Computed values

[r²SCAN+rVV10 with HSE06 band edges] YPSe3S (No. 2), Br_Se, on the 2i (0.43, 0.26, 0.38) site: 300 K emission peak width (FWHM) for capture of a VBM hole by the 0 charge state = 0.43 eV
[r²SCAN+rVV10] Sr6Sb2ON (Fm-3m): shortest Sr–N distance = 2.54 Å, shortest Sr–O distance = 2.57 Å, shortest Sr–Sb distance = 3.62 Å
[DFT-r2SCAN] Ga2Pd5Zr (No. 139): CIE 1976 lightness = 78, colour parameter a* = -2, CIELAB b* (+ yellow, − blue) = -7, CIELAB chroma C* = 8
[DFT-r2SCAN] CsNaCl2O8 (No. 166): in-plane (ab) hole effective mass = 10 m₀, c-axis hole effective mass = 15 m₀
[r²SCAN+U] Al3TiO6 (P1): B_0 = 237 GPa
[DFT-HSE06] In2Ge2Te7 (No. 227): ΔE_f = 0.17 eV/atom
[r²SCAN+SOC] La6Ir2PtNi (R3), Pd substituting for Pt, 1 in 4: D(E) averaged from about 0.4 eV below to about 0.4 eV above E_F = 0.751 states/eV per atom
[DFT-r2SCAN] ZnAuBa (No. 187): average Bader volume per Ba atom = 28.1 Å^3, average Bader volume per Au atom = 33.2 Å^3, average Bader volume per Zn atom = 22.4 Å^3
[r²SCAN+U] Y2NiTiO6 (P21/c): B_0 = 189 GPa
[DFT-r2SCAN] MnZr3Sc3As2 (No. 189): V_zz(As) = 1.56 ×10²¹ V/m², EFG asymmetry parameter η at the As site = 0.49, magnitude of the As quadrupole coupling constant = 11.8 MHz, highest ν_NQR(As) = 6.10 MHz
[DFT-HSE06] BaCuAmO5B (No. 100): theoretical bandgap energy = 2.41 eV
[DFT-r2SCAN] PdRhGe2 (No. 26): ratio of absorption cross-section to particle volume for a small sphere suspended in water at wavelengths of 400 to 700 nm = 11 μm²/μm³, ratio of absorption cross-section to particle volume for a small sphere suspended in water at wavelengths of 700 to 1350 nm = 4.2 μm²/μm³
[MACE-MPA-0 (machine-learned potential)] Mo3TiC2P2 (No. 156): lowest zone-center optical phonon frequency (negative if imaginary) = 97.10 1/cm
[r²SCAN+rVV10] FeMn2CrSc2 (No. 12) (remark: doubtful: the run may have ended in a false, metastable or unconverged electronic or spin state): D(E) averaged from about 0.2 eV below to about 0.2 eV above E_F = 1.355 states/eV per atom, near-E_F spin polarization = -52.69 %, highest spin moment of any atom = 3.345 μB
[r²SCAN+rVV10 with HSE06 band edges] Ta6O13(TeO3)2 (P63/m), interstitial Ta (remark: further charges may be stable): no. of unpaired e⁻ (charge +5) = 0.00, no. of unpaired e⁻ (charge +4) = 1, no. of unpaired e⁻ (charge +2) = 1, no. of unpaired e⁻ (charge -1) = 0.00
[DFT-HSE06] KMg4SbBi2 (No. 123): a-axis length = 4.742 Å, cell length c = 11.22 Å, density ρ = 4.450 g cm⁻³, mean nearest-neighbor separation = 3.038 Å, minimum first-shell distance around K = 3.974 Å, largest K–ligand distance in the first coordination shell = 4.742 Å
[r²SCAN+rVV10] SnZnCu2Te3Se (No. 8), (0 0 1) face, a half-occupied layer of Cu termination above 2 Te: workfunction = 4.57 eV
[r²SCAN+U and HSE06] Fe2Cs3F9 (No. 194): high-frequency dielectric constant ε_∞ = 2.28, ionic permittivity = 4.52, refractive index = 1.51, birefringence Δn = 0.010, optical reflectivity at photon energies below E_g = 0.041, electronic polarisability = 18.4 Å³ per formula unit
[r²SCAN+rVV10] FrNa2NbS4 (I-42m): shortest Nb–S distance = 2.28 Å, shortest Na–S distance = 2.81 Å, shortest Fr–S distance = 3.53 Å
[DFT-r2SCAN] Al4Ag8La (No. 139), (1 0 0) face, a half-occupied layer of Ag termination above LaAg4: workfunction = 3.70 eV
[r²SCAN+rVV10] PtIrBa2N (No. 123): CIE 1976 lightness = 73, colour parameter a* = 1, CIELAB b* (+ yellow, − blue) = 1, CIELAB chroma C* = 2
[DFT-r2SCAN] Sc3La (No. 187): unscreened Drude plasma frequency ħω_p = 2.62 eV, lowest bare plasma energy over all polarisations = 1.25 eV, position of the lowest plasmon resonance = 11.87 eV, quasi-static Q_LSPR (−ε_1/ε_2) at 633 nm = 0.45, total solar absorptance of an opaque surface = 36 %, daylight transmission at 10 nm thickness = 23 %
[r²SCAN+rVV10] BaCuSi (P213), (201) surface (remark: on (201), nearest to Ba and Si): dissociation barrier of adsorbed NH3 with the functional used in this calculation = 0.76 eV, E_TS for NH3 dissociation with this run's functional = -0.10 eV, E_ads(dissociated NH3, adjacent fragments, this run's functional) = -1.19 eV
[r²SCAN+U] CrMn5O8 (No. 12): ΔE_f = -2.12 eV/atom